At the r²SCAN+rVV10 level, Sb$_2$TeI (R$\bar{3}$m, No. 166) shows a volumetric mass density of 5.88 g cm⁻³, a decomposition energy (negative if stable) of 17 meV/atom, a cohesion energy of 2.57 eV per atom and a N(E$_F$) of 0.01 per eV per atom.

At the AM05 level, half-Heusler NiScSb (F$\bar{4}$3m, No. 216) (+1% equibiaxial strain in (111), other strain components zero) (remark: doubtful: the gap is so narrow that the bands may be inverted) shows a directionally averaged hole effective mass (harmonic mean) of 0.354 m_e.